Calculated properties

cubic TlAgMg$_2$F$_6$ (thallium silver magnesium fluoride) (space group Fm$\bar{3}$m, no. 225) | r2SCAN meta-GGA | energy separation ΔE to the next valence band 0.98 eV